Simulation summary

ThS2 (space group P4/nmm) by PET-OMat-S (machine-learned potential) → volume of the unit cell 137.5 Å³, number of formula units Z 2
C5 Y4 (space group P2/m, monoclinic) by r²SCAN → conventional cell volume 289.1 Å³, number of formula units Z 2
pyrite-type NiSe2 (space group Pa-3) by BLYP → unit cell volume (Z = 4) 231.6 Å³
C1 Hf2 N3 Ti4 (space group C2, monoclinic) by GGA-PBEsol → unit cell volume 245.9 Å³, number of formula units Z 2, volume per atom 12.29 Å³